Simulation summary

We ran r2SCAN+U+rVV10 on MnGe2F6 (C2/c) and found that its electron DOS mass mde is 1.9 m₀, its 300 K effective density of conduction-band states NC is 6.4e+19 cm⁻³, its spacing of the two lowest conduction bands in the spin channel of the CBM is 0.89 eV, its effective hole mass is 2.4 m₀, its effective hole mass for density of states calculations is 2.5 m₀ and its effective DOS Nv (T = 300 K) is 1e+20 cm⁻³.
We ran G0W0 with spin-orbit coupling on ordered Mg0.5Cd0.5Te (R3m, no. 160) and found that its calculated Eg is 2.40 eV.
When Y5Mn2Bi (I4/mcm, no. 140) is calculated with r2SCAN, the electronic DOS at the Fermi energy is 0.80 per eV per atom.
We ran r2SCAN+rVV10 on BiGa2Se4 (P4/nnc, no. 126) and found that its avg. on-site spring constant k of Bi is 86 N/m, its avg. on-site spring constant k of Ga is 158 N/m and its avg. on-site spring constant k of Se is 119 N/m.
We ran r2SCAN+rVV10 on Pm-3n V3Sn(100) on Cmcm ScGe(001) and found that its work per unit area to separate the interface into two free surfaces is 2.86 J/m^2, its shortest interatomic distance across the interface is 2.41 Å and its work function of V3Sn minus that of ScGe is -0.03 eV.
We ran r2SCAN on PtAuSn4 (P4/mmm, no. 123) and found that its DOS at EF with SOC is 0.39 per eV per atom.
We ran r2SCAN with HSE06 band edges on magnesium on the gallium site (Mg_Ga) in MgGa2SiAs4 (I-42m, no. 121) (growth conditions most conducive to defect formation) and found that its defect formation energy with EF halfway between the VBM and CBM is 0.25 eV.
We ran r2SCAN on BaY2ZnO5 (Pnma, no. 62) and found that its mean Bader charge on barium atoms is 1.54 e, its mean Bader charge on yttrium atoms is 2.19 e, its mean Bader charge on zinc atoms is 1.23 e and its mean Bader charge on oxygen atoms is -1.43 e.
We ran r2SCAN on Sb substituting for Se in a sheet of BiSeBr (1 in 12) (remark: doubtful) and found that its work function φ is 6.04 eV.
We ran r2SCAN on MnPt5Ge (P4/mmm, no. 123) and found that its energy width ΔE of the hyperbolic window is 0.00 eV and its interband ε2 averaged over 800–2500 nm is 29.
When KTlFe2I8 (C2/m, no. 12) is calculated with r2SCAN+U+rVV10, the principal EFG component Vzz at the K site is 0.51 ×10²¹ V/m², the K-site field-gradient asymmetry parameter is 0.45, the absolute value of the nuclear quadrupole coupling constant of potassium is 0.744 MHz, the highest-frequency K NQR line is 0.384 MHz, the principal EFG component Vzz at the Tl site is 12.8 ×10²¹ V/m² and the Tl-site field-gradient asymmetry parameter is 0.52.
When Mo2SnC (R3m, no. 160) is calculated with r2SCAN, the ΔEf is 0.04 eV/atom.
We ran r2SCAN + SOC on ordered Ga0.875Al0.125As (F-43m, no. 216) and found that its σ/τ (undoped, 600 K) is 0.00025 ×10¹⁸ per Ω m s and its σ/τ (undoped, 900 K) is 0.011 ×10¹⁸ per Ω m s.
When Mn3Pt(101) (I4/mmm, no. 139) (terminated by a half-occupied layer of Mn, with Mn and Pt beneath) is calculated with r2SCAN, the perpendicular relaxation of the outermost manganese atoms away from the slab's central plane is -0.04 Å.
When CaMg6 (Pnma) is calculated with r2SCAN, the nearest-neighbour Mg–Mg distance is 2.90 Å and the minimum Ca–Mg interatomic distance is 3.41 Å.
When FePdSnGeS4 (P63mc) is calculated with r2SCAN+rVV10, the volume is 19.8 A^3/atom.